compound	case	functional	remark	result
β-Si3N4	Mg–B complex (Mg_Si–B_Si)	HSE06 hybrid DFT	the host may rearrange around B_Si–Mg_Si(+1)	total magnetisation (charge state +1) 2 μB
CdS (110) [F-43m] on top of SrMg2As2 (10-11) [P-3m1]	-	r2SCAN+rVV10	-	work of interfacial separation 0.65 J m-2; shortest nearest-neighbor distance across the interface 2.39 Å; dipole potential step across the interface 1.53 eV